DFT results

Formula  Space group  Functional  Calculated electronic band gap [eV]
Sr2YPt4Zn3  No. 115  DFT (r2SCAN)  0.0